Computed values

DFT (r2SCAN) gives HfZrTi2N4 [I-4m2] a lowest zone-centre optic mode frequency (negative when imaginary) of 121.3 cm-1.

DFT (r2SCAN) gives SrCaCdPb [F-43m] a magnetization M of 0.00 μB/atom.

hybrid DFT (HSE06) gives KNaMg2H6 [P-31m] a formation energy per atom of -0.22 eV atom⁻¹.

hybrid DFT (HSE06) predicts that ScSbO4 [P2/c] has a calculated lowest direct bandgap of 4.93 eV and a ρ_calc of 5.50 g/cm3.

PET-OMat-S (machine-learned potential) gives PtCuAl [P3m1] a lowest zone-centre optic mode frequency (negative when imaginary) of 87.09 cm-1.

r2SCAN+U gives Fe3O2F5 [C222_1] a ρ_calc of 4.38 g/cm3.

r2SCAN+rVV10 predicts that Na2TlGaSe4 [I-4] has a ρ_calc of 4.66 g/cm3 and a cohesion energy of 3.13 eV atom⁻¹.

DFT-PBEsol gives Nb2TaC3 [P-3m1] (remark: without LO-TO splitting) a highest optical phonon frequency at Γ of 662 cm-1.

DFT-PBEsol gives purple plague (AuAl2) [Fm-3m] (+0.8% biaxial strain in the (110) plane) (remark: without LO-TO splitting) a highest optical phonon frequency at Γ of 262 cm-1.

r2SCAN+rVV10 predicts that Ca2NBr [R-3m] has a ρ_calc of 3.60 g/cm3, an E_compound − E_competing phases of -136 meV atom⁻¹ and a cohesion energy of 4.36 eV atom⁻¹.

HSE06+D3 predicts that MgBe2N2 [P-3m1] has a magnetization M of 0.00 μB/atom.

DFT (r2SCAN) gives RbK3O2 [P4_2/mcm] an atomic volume of 22.6 Å3/atom.

DFT (r2SCAN) predicts that K2Te [Fm-3m] (+2% uniaxial strain along [001], other dimensions held) (remark: doubtful) has a harmonic mean of the directional hole effective masses of 2.596 m_0.

hybrid DFT (HSE06) predicts that K2Sn2O3 [R32] has a calculated energy band gap of 1.75 eV.

r2SCAN+rVV10 predicts that KY2CuSe4 [Cmcm] has a formation energy per atom of -1.77 eV atom⁻¹.

PET-OMAD-S (machine-learned potential) gives Nb2C [P-3m1] an atomic volume of 13.8 Å3/atom.

DFT (r2SCAN) predicts that Ca2PdTiO6 [P2_1/m] has a static dielectric constant κ of 155.8.

r2SCAN+rVV10 gives Hg3In2Se6 [R3] a ρ_calc of 6.83 g/cm3, an E_compound − E_competing phases of 22 meV atom⁻¹ and a cohesion energy of 2.59 eV atom⁻¹.

DFT (r2SCAN) gives Hf2Fe3Zn [P6_3/mmc] a maximum local moment m_max of 2.37 μ_B, a magnetisation μ_0M of 0.00 T, an absolute value of the spin polarization at E_F of 0.0 % and a lowest energy among non-FM spin configurations, referenced to FM of -37.2 meV per magnetic atom.

DFT (r2SCAN) gives RuS2 [I-4m2] a magnetization M of 0.00 μB/atom.

the learned potential PET-MAD, at its own relaxed structure and not DFT's predicts that MgRhPdAs [P4/nmm] has an equilibrium volume predicted by a machine-learned interatomic potential of 15.21 Å3/atom, an E_f (MLIP energies, MLIP-relaxed geometries) of -0.506 eV atom⁻¹ and a MLIP energy above competing phases (MLIP-relaxed structures) of 165 meV atom⁻¹.

DFT (LDA) gives a sheet of BiSbS3 [R3m] (2 layers) a cleaving energy of 0.28 J m⁻².

HSE06+D3 predicts that BiTeBr [P3m1] has an atomic volume of 32.9 Å3/atom.

DFT-PBEsol gives CsSrAuHg3 [P3m1] a formation energy per atom of -0.42 eV atom⁻¹.

Our DFT code (LDA, rigid bands) gives the H/Ge1Si1/F stack at −2.5% strain and 6E12 holes/cm² a Stark contribution to the band-gap shift of 19 meV.

DFT-PBE gives Li2AgBi [F-43m] a ρ_calc of 6.85 g/cm3, an E_compound − E_competing phases of 3 meV atom⁻¹, a cohesion energy of 2.43 eV atom⁻¹ and a DOS at E_F of 0.06 per eV per atom.

DFT (r2SCAN) gives Ba3Ta2O8 [R-3m] a ρ_calc of 6.59 g/cm3, an E_compound − E_competing phases of 51 meV atom⁻¹ and a cohesion energy of 6.68 eV atom⁻¹.

AMSET without the carriers' screening of phonons (r2SCAN's bands fitted to HSE06's, with spin-orbit coupling) predicts that BaAlSiH [P3m1] has an AMSET carrier mobility at a p-type doping level of 10¹⁹ cm⁻³ and T = 300 K of 43 cm²/(V s), a 1/τ_POP (holes, pure crystal, 300 K) of 26.7 per ps and a POP share of the total hole scattering rate at 300 K (pure crystal) of 88 %.

DFT (r2SCAN) predicts that BeHfO3 [R-3c] has an atomic volume of 10.4 Å3/atom.

VASP (PBEsol with hybrid band edges) gives germanium containing 10^20.35 gallium atoms per cm³, grown in a 10^−1 bar hydrogen atmosphere at 650 °C and then heat-treated at 300 °C a log₁₀(p/cm⁻³) of 20.35.

PET-MAD corrected by r2SCAN, by classical dynamics predicts that TlCu5Se3 [P4_2/mnm] (element: Cu, temperature: 600, vacancies: 4) has a log₁₀ D_tr of Cu (or upper bound) at 600 K for a vacancy fraction of 4% on its sublattice (classical MD, DFT-corrected potential) of -6.09 cm²/s and an activation energy for Cu diffusion with 4% Cu vacancies from MD with a DFT-corrected potential of 0.41 eV.

SevenNet-0 (machine-learned potential) gives Hf2TiC3 [P-3m1] a second-order elastic constant C44 of 168.8 GPa, a polycrystalline Poisson's ratio ν (Hill average) of 0.257, a polycrystalline P-wave velocity of 6.521 km/s, a polycrystalline shear wave velocity of 3.731 km/s and an elastic Debye temperature θ_D of 541.6 K.